crystal  symmetry  case  theory  E_vac − E_CBM [eV]
KLaFe(CN)6  P-31c  (10-10) surface, ending in 2 N over KLaN2, from the bulk band edges  HSE06  1.3
Li3LaAs2  -  thin film exposing the (10-10) face, thickness of about 11 Å, with substitution of the outermost Li by Cu  PBEsol  4.6